Within r²SCAN, Li8TcO6 [R-3] is found to have a net magnetic moment μ of 0.00 μ_B/atom.
Within HSE06, NaBa₂Fe₂N₃ [#15] (remark: doubtful: the result may have an error that comes from the set-up or the analysis) is found to have a β angle of the conventional unit cell of 88.85 deg.
Within r²SCAN + SOC, electron carriers in CaCdGe [#189] (remark: The undoped crystal's own electrons and holes change the coefficient by 10 μV/K or more up to 10²⁰ per cm³ at 300 K, up to 10²⁰ at 600 K and up to 10²⁰ at 900 K, and the second set's often at heavier doping and lower temperature too. Those values hang on the overlap, and on giving electrons and holes the same relaxation time. r2SCAN can close a real gap. HSE06 gives these bands no gap) is found to have a Seebeck coefficient S at T = 600 K and doping concentration 1e+18 cm⁻³ of -66 uV/K, a Seebeck coefficient S at T = 600 K and doping concentration 1e+19 cm⁻³ of -69 uV/K, a Seebeck coefficient S at T = 600 K and doping concentration 1e+20 cm⁻³ of -99 uV/K and a Seebeck coefficient S at T = 600 K and doping concentration 1e+21 cm⁻³ of -84 uV/K.
Within r²SCAN + SOC, electron carriers in Pb₃ZrTi₂O₉ [#8] is found to have a Seebeck coefficient S at T = 900 K and doping concentration 1e+18 cm⁻³ of -716 uV/K, a Seebeck coefficient S at T = 900 K and doping concentration 1e+19 cm⁻³ of -518 uV/K, a Seebeck coefficient S at T = 900 K and doping concentration 1e+20 cm⁻³ of -320 uV/K and a Seebeck coefficient S at T = 900 K and doping concentration 1e+21 cm⁻³ of -126 uV/K.
Within r²SCAN, GdOs₂CP [#63] is found to have a PDOS(E_F) of gadolinium 5d orbitals per eV per atom of Gd of 0.22, a PDOS(E_F) of gadolinium 4f orbitals per eV per atom of Gd of 0.046, a PDOS(E_F) of osmium 5d orbitals per eV per atom of Os of 0.51, a PDOS(E_F) of carbon 2p orbitals per eV per atom of C of 0.099 and a PDOS(E_F) of phosphorus 3p orbitals per eV per atom of P of 0.082.
Y₃InN [#221] was studied in r²SCAN, where its unscreened free-carrier plasma energy ħω_p equals 3.14 eV, its lowest plasmon energy ħω_pl equals 0.71 eV, its interband transition threshold equals 1.07 eV, its extent of the optically clear region above the plasmon energy equals 0.36 eV, its solar-weighted absorptance of an optically thick sample equals 52 % and its luminous transmittance of a 10 nm thick film equals 24 %.
CaSc₂O₄ (calcium scandium oxide) [#62] (+3.6% [100]/[010] shear strain) was studied in HSE06, where its theoretical E_g (direct) equals 5.218 eV.
Within r²SCAN+rVV10, La₄SiAsSe₂ [#10] is found to have a G-modulus of 40.3 GPa, a Young's modulus E of 101 GPa, a Poisson ratio of 0.25, a ρ_calc of 5.80 g cm⁻³, an incompressibility K of 68.8 GPa and a universal elastic anisotropy index of 1.2.
mullite-type BiMn₂O₅ was studied in revPBE+D3 (remark: D3 may have made this false), where its electronic contribution to the dielectric constant equals 9.76.
Within rVV10, C₁₀H₄O₂S₄ [#2] is found to have a m_e* of 2.43 m₀.
KAlSnPbO₆ [#146] was studied in PBEsol, where its formation energy per atom equals -1.71 eV atom⁻¹.
GaAl₂BN₄ [#6] was studied in PBEsol, where its bulk elastic modulus equals 222 GPa.